First-principles data

FeRe2O8 (C2/m)
functional: r2SCAN+rVV10
total magnetic moment: 4.00 μB/formula unit

Nb5Ga3 (I4/mcm)
functional: r2SCAN meta-GGA
net moment per formula unit: 0.00 μB

BiGeAsO6 (P312)
functional: r2SCAN meta-GGA
total magnetic moment: 0.00 μB per formula unit

TiOBr (Pmmn)
functional: DFT (PBEsol)
total magnetic moment: 0.00 μB per formula unit

SrBiFeSnO6 (R3)
functional: DFT (PBEsol)
remark: not the ground state
net moment: 5.0 μB/formula unit

TiSiS (P4/nmm)
functional: r2SCAN meta-GGA
net moment per formula unit: 0.00 μB

InAlO3 (Pnma)
functional: HSE06 hybrid DFT
net moment: 0.00 μB/formula unit

L10 NiPt (P4/mmm)
functional: r2SCAN meta-GGA
net magnetic moment: 1.27 μB per formula unit

MnAl2 (P4/mmm)
functional: optPBE-vdW
remark: other calculations of this phase find no net moment
net moment: 1.29 μB/formula unit

wurtzite-derived BeCN2
functional: HSE06 hybrid DFT
net magnetic moment: 0.00 μB/formula unit

Fe3O4 (Fd-3m)
functional: DFT-LDA
remark: doubtful: the run may have ended in a false, metastable or unconverged electronic or spin state
total spin moment per formula unit: 6.00 μB

YBi3O6 (Ia-3)
functional: r2SCAN meta-GGA
total spin moment: 0.00 μB per formula unit

Y3As2Te (C2/m)
functional: r2SCAN meta-GGA
net magnetic moment: 0.00 μB/formula unit

LaMn3Ga2 (P6/mmm)
functional: DFT (PBE)
remark: another spin order may be lower
total spin moment: 1.91 μB per formula unit

α-WO3 (P4/ncc)
functional: r2SCAN meta-GGA
magnetic moment: 0.00 μB per formula unit

SnO (Pbca)
functional: r2SCAN+rVV10
magnetic moment: 0.00 μB/formula unit

Ce8CN3Cl4 (R-3m)
functional: r2SCAN meta-GGA
total magnetic moment: 0.00 μB per formula unit

BaMg2Bi2 (P-3m1)
functional: r2SCANh
net magnetic moment: 0.00 μB/formula unit

Lu6Co6Ni16Al (Fm-3m)
functional: r2SCAN meta-GGA
magnetic moment: 13.20 μB/formula unit

Rh2VSn (I4/mmm)
functional: revPBE
remark: in its own antiferromagnetic order
net magnetic moment: 0.00 μB/formula unit

Cd2Sn2GeTe3Se2 (R3m)
functional: r2SCANh
magnetic moment per formula unit: 0.00 μB

V2OI2 (I4/mmm)
functional: r2SCAN+rVV10
magnetic moment: 0.00 μB/formula unit

LiVO2 (P6_3mc)
functional: r2SCAN+U
magnetic moment: 0.00 μB/formula unit

Al2Si2O7 (C2/c)
functional: r2SCAN+U
magnetic moment: 0.00 μB per formula unit

Pd6PtAu3 (Pbam)
functional: r2SCAN meta-GGA
total magnetic moment: 1.5 μB/formula unit

Nb2TiVO8 (Pmmm)
functional: DFT (PBE)
remark: another spin order may be lower
total spin moment per formula unit: 2.04 μB

LaBiS3 (Pnma)
functional: r2SCAN meta-GGA
total magnetic moment per formula unit: 0.00 μB

HfV2MoO10 (Pmn2_1)
functional: r2SCAN+rVV10
magnetic moment: 0.00 μB per formula unit

Ba2ZnN2 (I4/mmm)
functional: HSE06 hybrid DFT
total magnetic moment: 0.00 μB/formula unit

Co2Pd (Immm)
functional: r2SCAN meta-GGA
remark: another spin order may be lower
total magnetic moment: 4.10 μB per formula unit

SiH2 (Cmcm)
functional: r2SCAN+rVV10
magnetic moment per formula unit: 0.00 μB

WC-type ZrS (P-6m2)
functional: r2SCAN+rVV10
magnetic moment: 0.00 μB/formula unit